* SnPb5S6 [C2/m]: HSE06 hybrid DFT cell volume 630.2 Å³, number of formula units Z 2
* VNa2O2N [C2221]: r2SCAN+rVV10 cell volume 336.0 Å³, number of atoms in the cell 24, volume per atom 14.00 Å³